DFT results

## Zr9Sn4N6 in R-3m
r2SCAN results
total magnetic moment per formula unit: 0.00 μB

## alpha-SnS in Pnma
r2SCAN+D4 results
total magnetic moment per formula unit: 0.00 μB